compound & space group & method & result \\
\hline
Cu5 Pt1 & C2/m, #12 & EAM (force field) & cell volume (12 atoms) 141.3 Å³ \\
Co2 Mg1 O8 V2 & Pm, #6 & r²SCAN+U & cell volume 153.5 Å³; number of formula units Z 1 \\